Computed values

Compound  Space group  System  Theory  κ_L along a in a single 100 nm grain [W m⁻¹ K⁻¹]  Lattice thermal conductivity along the b axis within a single 100 nm grain [W m⁻¹ K⁻¹]  κ_L along c in a single 100 nm grain [W m⁻¹ K⁻¹]
MgAl2SiN4  I-42m  absolute temperature 600 K  r²SCAN  32  32  30